DFT results

## orthorhombic Sr2MnSb2 (strontium manganese antimonide) (No. 62)
r2SCAN+rVV10 results
magnetic moment: 0.00 μB/atom

## Sn3S2Br2 (C2/m)
r2SCAN+rVV10 results
effective mass of electrons: 0.26 m0

## monoclinic Tl2Y4Cu4S9 (thallium yttrium copper sulfide) (No. 12)
r2SCAN results
minimum copper–sulfur bond distance d_min: 2.33 angstrom
minimum yttrium–sulfur bond distance d_min: 2.68 angstrom
minimum thallium–sulfur bond distance d_min: 3.15 angstrom

## pyrite-type manganese disulphide, neutral Mn vacancy, Mn-rich
r2SCAN results
unrelaxed formation energy E_f: 2.78 eV

## tetragonal Ba3InS4Cl (No. 140), at 300 K
r2SCAN+rVV10 results
frequency below which phonons contribute 50% of κL: 31 cm-1
frequency below which phonons contribute 90% of κL: 142 cm-1

## rhombohedral Co4AsP3SeS3 (No. 146)
PBE0-1/3 results
θD from the mean sound velocity: 657.4 K

## cubic indium pyrosilicate (No. 227)
GLLB-SC results
theoretical bandgap energy: 4.21 eV

## InGaAs (93.75% In)–InAlSb (12.5% In) heterointerface (substrate: In0.875Al0.125As(001))
HSE06+SOC results
conduction band discontinuity ΔEc (positive if higher in In0.125Al0.875Sb): 1.29 eV
valence band discontinuity ΔEv (positive if higher in In0.9375Ga0.0625As): -0.375 eV
theoretical band gap Eg of In0.9375Ga0.0625As: 0.322 eV
theoretical band gap Eg of In0.125Al0.875Sb: 1.23 eV